Calculated properties

Q: What does hybrid DFT (HSE06) give for substitutional aluminum complexed with interstitial chromium (Al_Si–Cr_i) in silicon (remark: shallow levels aren't counted)?
A: The highest stable charge state q_max is 1 e and the lowest stable q is 0 e.

Q: What does hybrid DFT (HSE06) give for Ca on Hf's site next to a vacancy of O in monoclinic HfO2 in P21/c (remark: the host may rearrange around Ca_Hf–v_O(+2); a lower state of Ca_Hf–v_O(+2) may be missing; shallow levels aren't counted)?
A: The highest stable charge state q_max is 2 e.

Q: What does hybrid DFT (HSE06) give for a tin substitutional on gallium complexed with a nitrogen interstitial (Sn_Ga–N_i) in gallium nitride (remark: shallow levels aren't counted)?
A: The highest stable charge state q_max is 2 e and the lowest stable q is 0 e.

Task: estimate the hybrid DFT (HSE06) result for Ge on Y's site next to interstitial H in cubic Y2O3 in Ia-3 (remark: shallow levels aren't counted).
Answer: highest stable charge state q_max 2 e

Task: estimate the hybrid DFT (HSE06) result for Nb on Mo's site next to P on S's site in 2H-MoS2 in P63/mmc (remark: shallow levels aren't counted).
Answer: highest stable charge state q_max 0 e and lowest stable q -2 e

Q: What does hybrid DFT (HSE06) give for a germanium substitutional on aluminum complexed with a silicon substitutional on aluminum (GeAl–SiAl) in aluminum nitride (remark: shallow levels aren't counted)?
A: The highest stable charge state q_max is 2 e and the lowest stable q is -2 e.

Task: estimate the hybrid DFT (HSE06) result for a sulfur substitutional on carbon complexed with interstitial oxygen (S_C–O_i) in 4H-silicon carbide in P63mc (remark: S_C–O_i(+2) is lower with its parts further apart; shallow levels aren't counted).
Answer: highest stable charge state q_max 2 e

Task: estimate the hybrid DFT (HSE06) result for a carbon substitutional on sulfur complexed with an oxygen substitutional on sulfur (CS–OS) in 2H-tungsten disulfide in P63/mmc (remark: C_S–O_S(0) has its parts in two layers; shallow levels aren't counted).
Answer: highest stable charge state q_max 0 e

Q: What does hybrid DFT (HSE06) give for a fluorine substitutional on oxygen complexed with a missing oxygen atom (FO–VO) in argutite (germania) (remark: shallow levels aren't counted)?
A: The highest stable charge state q_max is 3 e and the lowest stable q is 0 e.